Simulation summary

Within RPBE, the (010) surface of CuIrO4 (Cmmm) (remark: relaxed again to a b axis 21% longer than its try's) is found to have an adsorption energy of OH calculated with the RPBE functional of 2.08 eV.